{"compound": "InYLa2O6", "space_group": "P21/c", "method": "r2SCAN", "bandgap pressure coefficient α_P [meV/GPa]": 46.1, "calculated dE_g/d ln V [eV]": -6.93, "modulus of hydrostatic compression [GPa]": 150}
{"compound": "ordered Ga0.5Al0.5VO3", "space_group": "R3", "method": "r2SCAN+U", "bandgap pressure coefficient α_P [meV/GPa]": -2.9, "calculated dE_g/d ln V [eV]": 0.65, "calculated slope of the minimum direct gap vs. ln(V/V_0) [eV]": 0.48, "volume scaling exponent of the magnetic moment": 0.10, "modulus of hydrostatic compression [GPa]": 228}
{"compound": "RuFeTiSi", "space_group": "F-43m", "method": "r2SCAN", "bandgap pressure coefficient α_P [meV/GPa]": -4.7, "calculated dE_g/d ln V [eV]": 1.18, "calculated slope of the minimum direct gap vs. ln(V/V_0) [eV]": -1.12, "modulus of hydrostatic compression [GPa]": 254}
{"compound": "SnCu2CaS4", "space_group": "I-42m", "method": "r2SCAN", "bandgap pressure coefficient α_P [meV/GPa]": 59.9, "calculated dE_g/d ln V [eV]": -3.63, "calculated slope of the minimum direct gap vs. ln(V/V_0) [eV]": -3.63, "modulus of hydrostatic compression [GPa]": 60.7}
{"compound": "Ba2NF", "space_group": "R-3m", "method": "r2SCAN", "bandgap pressure coefficient α_P [meV/GPa]": -45.2, "calculated dE_g/d ln V [eV]": 2.34, "calculated slope of the minimum direct gap vs. ln(V/V_0) [eV]": 2.34, "modulus of hydrostatic compression [GPa]": 51.8}
{"compound": "ordered In0.5Ga0.5As0.5P0.5", "space_group": "R3m", "method": "r2SCAN+rVV10", "bandgap pressure coefficient α_P [meV/GPa]": 61.8, "calculated dE_g/d ln V [eV]": -4.35, "calculated slope of the minimum direct gap vs. ln(V/V_0) [eV]": -4.35, "modulus of hydrostatic compression [GPa]": 70.3}
{"compound": "AlCuLa2Se5", "space_group": "Cmc21", "method": "r2SCAN", "bandgap pressure coefficient α_P [meV/GPa]": -36.6, "calculated dE_g/d ln V [eV]": 2.26, "calculated slope of the minimum direct gap vs. ln(V/V_0) [eV]": 1.48, "modulus of hydrostatic compression [GPa]": 61.6}
{"compound": "Dy2Tc2O7", "space_group": "Fd-3m", "method": "r2SCAN", "remark": "4f levels left out; 4f moments left out", "bandgap pressure coefficient α_P [meV/GPa]": -7.1, "calculated dE_g/d ln V [eV]": 1.46, "calculated slope of the minimum direct gap vs. ln(V/V_0) [eV]": 2.11, "volume scaling exponent of the magnetic moment": 0.22, "modulus of hydrostatic compression [GPa]": 207}
{"compound": "SrNiTi(PO4)3", "space_group": "R3", "method": "r2SCAN+U", "bandgap pressure coefficient α_P [meV/GPa]": 126, "calculated dE_g/d ln V [eV]": -5.56, "calculated slope of the minimum direct gap vs. ln(V/V_0) [eV]": -5.58, "volume scaling exponent of the magnetic moment": 2.78, "modulus of hydrostatic compression [GPa]": 44.1}
{"compound": "Ga2Se5", "space_group": "I4/m", "method": "r2SCAN+rVV10", "bandgap pressure coefficient α_P [meV/GPa]": -12.2, "calculated dE_g/d ln V [eV]": 0.35, "calculated slope of the minimum direct gap vs. ln(V/V_0) [eV]": -0.18, "modulus of hydrostatic compression [GPa]": 28.7}
{"compound": "C16H20MnN6O8", "space_group": "P-1", "method": "r2SCAN+rVV10", "bandgap pressure coefficient α_P [meV/GPa]": -96.6, "calculated dE_g/d ln V [eV]": 2.12, "calculated slope of the minimum direct gap vs. ln(V/V_0) [eV]": 2.13, "volume scaling exponent of the magnetic moment": 0.00, "modulus of hydrostatic compression [GPa]": 22.0}
{"compound": "NiSrIO6", "space_group": "C2", "method": "r2SCAN", "bandgap pressure coefficient α_P [meV/GPa]": -1.4, "calculated dE_g/d ln V [eV]": 0.14, "calculated slope of the minimum direct gap vs. ln(V/V_0) [eV]": 0.03, "volume scaling exponent of the magnetic moment": 0.35, "modulus of hydrostatic compression [GPa]": 97.6}
{"compound": "BeCdTe2", "space_group": "P-4m2", "method": "r2SCAN+rVV10", "bandgap pressure coefficient α_P [meV/GPa]": -38.5, "calculated dE_g/d ln V [eV]": 1.94, "calculated slope of the minimum direct gap vs. ln(V/V_0) [eV]": -4.04, "modulus of hydrostatic compression [GPa]": 50.4}
{"compound": "Mo2MnO8", "space_group": "P-1", "method": "r2SCAN+U+rVV10", "bandgap pressure coefficient α_P [meV/GPa]": -43.1, "calculated dE_g/d ln V [eV]": 1.22, "calculated slope of the minimum direct gap vs. ln(V/V_0) [eV]": 0.97, "volume scaling exponent of the magnetic moment": 0.07, "modulus of hydrostatic compression [GPa]": 28.3}
{"compound": "Al3O3N", "space_group": "R-3m", "method": "r2SCAN", "bandgap pressure coefficient α_P [meV/GPa]": 37.5, "calculated dE_g/d ln V [eV]": -8.78, "calculated slope of the minimum direct gap vs. ln(V/V_0) [eV]": -8.78, "modulus of hydrostatic compression [GPa]": 234}
{"compound": "IrMg2H7", "space_group": "R-3m", "method": "r2SCAN", "bandgap pressure coefficient α_P [meV/GPa]": -17.7, "calculated dE_g/d ln V [eV]": 0.78, "calculated slope of the minimum direct gap vs. ln(V/V_0) [eV]": 0.61, "modulus of hydrostatic compression [GPa]": 44.2}
{"compound": "CsSi2BO6", "space_group": "I41/acd", "method": "r2SCAN", "bandgap pressure coefficient α_P [meV/GPa]": 51.3, "calculated dE_g/d ln V [eV]": -4.80, "calculated slope of the minimum direct gap vs. ln(V/V_0) [eV]": -4.80, "modulus of hydrostatic compression [GPa]": 93.6}
{"compound": "SrCr3Ti4O12", "space_group": "Im-3", "method": "r2SCAN+U", "bandgap pressure coefficient α_P [meV/GPa]": -2.4, "calculated dE_g/d ln V [eV]": 0.53, "calculated slope of the minimum direct gap vs. ln(V/V_0) [eV]": 0.46, "volume scaling exponent of the magnetic moment": 0.15, "modulus of hydrostatic compression [GPa]": 218}
{"compound": "C3H6AuIN2S", "space_group": "P21/c", "method": "r2SCAN+rVV10", "bandgap pressure coefficient α_P [meV/GPa]": -331, "calculated dE_g/d ln V [eV]": 4.76, "calculated slope of the minimum direct gap vs. ln(V/V_0) [eV]": 4.17, "modulus of hydrostatic compression [GPa]": 14.4}
{"compound": "Ti3Ni3Te2O16", "space_group": "Cm", "method": "r2SCAN+U", "bandgap pressure coefficient α_P [meV/GPa]": 0.5, "calculated dE_g/d ln V [eV]": -0.05, "calculated slope of the minimum direct gap vs. ln(V/V_0) [eV]": -0.01, "volume scaling exponent of the magnetic moment": 0.79, "modulus of hydrostatic compression [GPa]": 119}
{"compound": "CuIrSiS4", "space_group": "Imma", "method": "r2SCAN", "bandgap pressure coefficient α_P [meV/GPa]": 3.3, "calculated dE_g/d ln V [eV]": -0.39, "calculated slope of the minimum direct gap vs. ln(V/V_0) [eV]": 0.05, "modulus of hydrostatic compression [GPa]": 118}
{"compound": "SnZnTl2Te4", "space_group": "I-42m", "method": "r2SCAN+rVV10", "bandgap pressure coefficient α_P [meV/GPa]": -179, "calculated dE_g/d ln V [eV]": 4.97, "calculated slope of the minimum direct gap vs. ln(V/V_0) [eV]": 3.77, "modulus of hydrostatic compression [GPa]": 27.7}
{"compound": "PO2F", "space_group": "P212121", "method": "r2SCAN+rVV10", "bandgap pressure coefficient α_P [meV/GPa]": 61.5, "calculated dE_g/d ln V [eV]": -1.28, "calculated slope of the minimum direct gap vs. ln(V/V_0) [eV]": -1.52, "modulus of hydrostatic compression [GPa]": 20.8}
{"compound": "LiClO4·H2O", "space_group": "C2/c", "method": "r2SCAN", "bandgap pressure coefficient α_P [meV/GPa]": 115, "calculated dE_g/d ln V [eV]": -3.31, "calculated slope of the minimum direct gap vs. ln(V/V_0) [eV]": -3.09, "modulus of hydrostatic compression [GPa]": 28.8}
{"compound": "CuKO2", "space_group": "Cmcm", "method": "r2SCAN", "bandgap pressure coefficient α_P [meV/GPa]": 3.1, "calculated dE_g/d ln V [eV]": -0.09, "calculated slope of the minimum direct gap vs. ln(V/V_0) [eV]": -0.10, "modulus of hydrostatic compression [GPa]": 28.3}
{"compound": "Fe8CoZn3O16", "space_group": "P-4m2", "method": "r2SCAN+U", "bandgap pressure coefficient α_P [meV/GPa]": -17.9, "calculated dE_g/d ln V [eV]": 3.30, "volume scaling exponent of the magnetic moment": 0.06, "modulus of hydrostatic compression [GPa]": 184}
{"compound": "In5AuS8", "space_group": "F-43m", "method": "r2SCAN", "bandgap pressure coefficient α_P [meV/GPa]": 56.3, "calculated dE_g/d ln V [eV]": -4.30, "calculated slope of the minimum direct gap vs. ln(V/V_0) [eV]": -4.85, "modulus of hydrostatic compression [GPa]": 76.5}
{"compound": "MnBiO4", "space_group": "P2/c", "method": "r2SCAN+U", "bandgap pressure coefficient α_P [meV/GPa]": -15.7, "calculated dE_g/d ln V [eV]": 1.76, "calculated slope of the minimum direct gap vs. ln(V/V_0) [eV]": 1.41, "volume scaling exponent of the magnetic moment": 0.29, "modulus of hydrostatic compression [GPa]": 112}
{"compound": "Sn2CrSr3O9", "space_group": "C2/m", "method": "r2SCAN+U", "bandgap pressure coefficient α_P [meV/GPa]": 4.0, "calculated dE_g/d ln V [eV]": -0.68, "calculated slope of the minimum direct gap vs. ln(V/V_0) [eV]": -0.70, "volume scaling exponent of the magnetic moment": 0.47, "modulus of hydrostatic compression [GPa]": 171}
{"compound": "CoCu2F8", "space_group": "P-1", "method": "r2SCAN+U+rVV10", "bandgap pressure coefficient α_P [meV/GPa]": -7.9, "calculated dE_g/d ln V [eV]": 0.32, "calculated slope of the minimum direct gap vs. ln(V/V_0) [eV]": 0.29, "volume scaling exponent of the magnetic moment": 0.03, "modulus of hydrostatic compression [GPa]": 40.4}
{"compound": "GaBF4", "space_group": "Pnma", "method": "r2SCAN", "bandgap pressure coefficient α_P [meV/GPa]": -74.1, "calculated dE_g/d ln V [eV]": 0.88, "calculated slope of the minimum direct gap vs. ln(V/V_0) [eV]": -0.01, "modulus of hydrostatic compression [GPa]": 11.9}
{"compound": "Cs2NaFe(CN)6", "space_group": "P21/c", "method": "r2SCAN", "bandgap pressure coefficient α_P [meV/GPa]": -20.1, "calculated dE_g/d ln V [eV]": 0.42, "calculated slope of the minimum direct gap vs. ln(V/V_0) [eV]": 0.42, "volume scaling exponent of the magnetic moment": 0.01, "modulus of hydrostatic compression [GPa]": 20.6}